Calculated properties

Task: estimate the PBEsol result for MgLa2SiO6 in C2/m.
Answer: CBM effective mass 0.71 mₑ

Q: What does r2SCAN+rVV10 give for Rb6BrCl2F3 in C2/m?
A: The CBM effective mass is 0.45 mₑ.

Q: What does LDA give for Cs2KHfOF5 in I4mm?
A: The CBM effective mass is 0.47 mₑ.

Task: estimate the r2SCAN result for BiP5O14 in Pnma.
Answer: CBM effective mass 3.10 mₑ

Task: estimate the r2SCAN+rVV10 result for C10H12N2O6S2 in P21/c.
Answer: CBM effective mass 1.90 mₑ

Task: estimate the r2SCAN result for CuMgPdF6 in P42nm.
Answer: CBM effective mass 4.80 mₑ

Task: estimate the mBJ result for Li5HF4 in R-3m (+3% biaxial strain in the (0001) plane).
Answer: CBM effective mass 0.91 mₑ

Q: What does r2SCAN give for Sr2RhH5 in I4mm?
A: The CBM effective mass is 0.74 mₑ.